DFT results

We ran Stillinger-Weber (force field) on CdHgSTe (P3m1) and found that its conventional cell volume is 116.0 Å³ and its number of formula units Z is 1.

When Rh6Ge2B (P-62m) is calculated with DFT-r2SCAN, the conventional cell volume is 117.1 Å³, the number of formula units Z is 1 and the volume per atom is 13.01 Å³.

When RbNaTlSe2 (C2/m) is calculated with r2SCAN+rVV10, the conventional cell volume (20 atoms) is 678.6 Å³.

We ran DFT-r2SCAN on In2Al3Ga3P6Sb2 (Cm) and found that its conventional cell volume is 760.5 Å³, its number of formula units Z is 2 and its volume per atom is 23.77 Å³.

We ran mBEEF on FeGa2Al6 (P-62m) and found that its conventional cell volume (Z = 1) is 139.3 Å³.

When Nb2Pt (I4/mcm) is calculated with DFT-PBEsol, the conventional cell volume is 208.1 Å³, the number of formula units Z is 4 and the volume per atom is 17.34 Å³.

When HfTaFe4 (P-3m1) is calculated with MACE-MPA-0 (machine-learned potential), the conventional cell volume is 165.0 Å³ and the number of atoms in the cell is 12.

We ran DFT-r2SCAN on W2Ge (P4/nmm) and found that its conventional cell volume is 92.64 Å³ and its number of atoms in the cell is 6.

When ordered Cd0.75Hg0.25S0.75Se0.25 (Amm2) is calculated with Stillinger-Weber (force field), the conventional cell volume is 409.3 Å³ and the number of atoms in the cell is 16.

When Na2ThP2 (P-3m1) is calculated with PET-OMat-S+D3(BJ) (machine-learned potential), the conventional cell volume is 118.4 Å³, the number of atoms in the cell is 5 and the volume per atom is 23.68 Å³.

When Ta2NiO4Se2 (P-1) is calculated with r2SCAN+rVV10, the conventional cell volume is 282.6 Å³ and the number of atoms in the cell is 18.

We ran DFT-r2SCAN on LiAgAl2Te4 (I-4) and found that its conventional cell volume (Z = 2) is 486.2 Å³ and its volume per atom is 30.39 Å³.